compound	space group	functional	remark	result
orthorhombic InBiS3	Pnma	HSE06+D3	-	total magnetization per formula unit 0.00 μB
trigonal VCdInBr6	P312	r2SCAN	another spin order may be lower	total spin moment 2.07 μB per formula unit